DFT results

compound & space group & system & experimental value & theory & remark & result \\
\hline
Ga$_{2}$ZnPd$_{2}$Sc & P$\bar{3}$m1 & - & - & r2SCAN & - & cell volume per atom 16.0 A^3/atom \\
Zn2SnSiP4 & I-4 & Sn on Zn's site, site 2a at 0 0 0 & - & DD-RSH-CAM & - & trap level E$_{t}$ − E$_{v}$ (2+/+) 1.56 eV; trap depth E$_{c}$ − E$_{t}$ (2+/+) 0.47 eV; trap level E$_{t}$ − E$_{v}$ (+/0) 1.64 eV; trap depth E$_{c}$ − E$_{t}$ (+/0) 0.39 eV \\
Bi$_{12}$SiO$_{20}$ & I23 & Cl substituting for O, 8c (0.2, 0.2, 0.2) & - & r²SCAN with HSE06 band edges & further charges may be stable & unpaired electron count at charge +1 0.00; unpaired electron count at charge 0 1 \\
rhombohedral GaF$_{3}$ & - & - & band gap = 9.8 eV & r²SCAN+D3 & - & theoretical band-gap energy 6.28 eV \\
FeCaOSe & Cmc2$_{1}$ & - & - & r2SCAN & - & specific heat c$_{v}$ at 298 K 0.461 J/(g K) \\
Y4Rh7Si6 & Im-3m & - & - & r2SCAN & - & wavelength of the reflectance dip 430 nm; dip reflectance 43 % \\
Bi$_{2}$GeS$_{4}$ & R$\bar{3}$m & Bi 4f7/2 core level & - & HSE06 & - & binding energy below the valence band edge 156.22 eV \\
Ba$_{3}$Sb$_{2}$O & Pbam & p-type carriers & - & HSE06 with spin–orbit coupling & - & thermoelectric power at 600 K and a carrier density of 1e+18 cm⁻³ 634 μV K⁻¹; thermoelectric power at 600 K and a carrier density of 1e+19 cm⁻³ 438 μV K⁻¹; thermoelectric power at 600 K and a carrier density of 1e+20 cm⁻³ 246 μV K⁻¹; thermoelectric power at 600 K and a carrier density of 1e+21 cm⁻³ 80 μV K⁻¹ \\
Pd$_{3}$BaP$_{2}$ & C2/m & - & - & r2SCAN & - & electric field gradient V$_{zz}$ at Ba -8.72 ×10²¹ V/m²; Ba-site field-gradient asymmetry parameter 0.16; abs(C$_{Q}$) for Ba 49.8 MHz; highest ν$_{NQR}$(Ba) 25.0 MHz \\
Zn$_{5}$Cu$_{2}$Ca & Immm & - & - & r2SCAN & - & electric field gradient V$_{zz}$ at Ca 2.31 ×10²¹ V/m²; Ca-site field-gradient asymmetry parameter 0.45; abs(C$_{Q}$) for Ca 2.28 MHz; highest ν$_{NQR}$(Ca) 0.479 MHz; electric field gradient V$_{zz}$ at Cu 1.19 ×10²¹ V/m²; Cu-site field-gradient asymmetry parameter 0.03 \\
Ta$_{4}$BTe$_{8}$ & Pbam & - & - & r²SCAN+rVV10 & - & interband part of Im ε(ω) at a photon energy of 0.5 eV 21; interband part of Im ε(ω) at a photon energy of 0.75 eV 19; interband part of Im ε(ω) at a photon energy of 1 eV 13; interband part of Im ε(ω) at a photon energy of 1.25 eV 14; interband part of Im ε(ω) at a photon energy of 1.5 eV 11; interband part of Im ε(ω) at a photon energy of 2 eV 9.1 \\
Cs2AgScCl6 & Fm-3m & - & - & r²SCAN+rVV10 & - & average QTAIM atomic volume of Cs 36.3 Å3; average QTAIM atomic volume of Ag 18.5 Å3; average QTAIM atomic volume of Sc 9.6 Å3; average QTAIM atomic volume of Cl 29.8 Å3 \\
VNbS$_{6}$ & P$\bar{1}$ & - & - & LDA & doubtful: it includes the strain energy of another functional's geometry & enthalpy of formation -0.91 eV/atom \\
CsCeAgS3 & Cmcm & - & - & r²SCAN+rVV10 shifted to the HSE06 gap & - & theoretical absorption onset relative to the band gap 0.23 eV; direct absorption edge (α = 10 μm⁻¹) 2.28 eV; α$_{dir}$(589 nm) 1.6 per μm; theoretical maximum power conversion efficiency of a 0.5 μm thick solar cell from direct absorption 18.4 % \\
CrKF$_{6}$ & R$\bar{3}$ & - & - & r²SCAN+U & - & average QTAIM atomic volume of K 18.9 Å3; average QTAIM atomic volume of Cr 5.7 Å3; average QTAIM atomic volume of F 14.2 Å3 \\
Bi$_{3}$La$_{7}$O$_{6}$S$_{9}$ & Cm & - & - & rev-vdW-DF2 & - & net magnetization 0.00 μB per atom \\
Ni$_{2}$PtCo$_{3}$FeMn & P2/m & biaxially strained by +3.6% in the (001) plane & - & PBEsol & - & unit-cell parameter a 5.247 Å; unit-cell edge length b 3.655 Å; c-axis length 4.978 Å; crystal density 10.44 g/cm³; mean nearest-neighbour distance 2.448 Å; d$_{min}$(Fe–first shell) 2.489 Å \\
ZrPtCu$_{2}$O$_{5}$ & Pnma & - & - & r2SCAN & - & cell volume per atom 12.2 A^3/atom \\
Sb$_{3}$GaN$_{2}$As$_{2}$ & Cmm2 & - & - & LDA & doubtful: it includes the strain energy of another functional's geometry & enthalpy of formation 0.29 eV/atom \\
AlPtCaBa & R3m & - & - & r²SCAN+rVV10 & - & interband part of Im ε(ω) at a photon energy of 0.5 eV 59; interband part of Im ε(ω) at a photon energy of 0.75 eV 43; interband part of Im ε(ω) at a photon energy of 1 eV 23; interband part of Im ε(ω) at a photon energy of 1.25 eV 21; interband part of Im ε(ω) at a photon energy of 1.5 eV 16; interband part of Im ε(ω) at a photon energy of 2 eV 8.2 \\
wurtzite AlN & P63mc & Li on Al's site next to Li on Al's site & - & HSE06 & the host may rearrange around Li_Al–Li_Al(0); Li_Al–Li_Al can rearrange into a lower defect & magnetic moment (q = 0) 0 μB \\
Zn$_{3}$SrGe$_{2}$ & C2/m & - & - & HSE06 & - & theoretical band-gap energy 0.00 eV \\
WB$_{4}$ & Immm & - & - & MACE-MPA-0 (machine-learned potential) & - & enthalpy of formation -0.05 eV/atom \\
Pd$_{2}$Ni$_{2}$TiZrHfAs$_{4}$ & Pm & - & - & r2SCAN & - & abs(C$_{Q}$) for Zr 6.15 MHz; highest ν$_{NQR}$(Zr) 1.84 MHz; electric field gradient V$_{zz}$ at Ti -1.46 ×10²¹ V/m²; Ti-site field-gradient asymmetry parameter 0.71; abs(C$_{Q}$) for Ti 8.72 MHz; highest ν$_{NQR}$(Ti) 1.77 MHz \\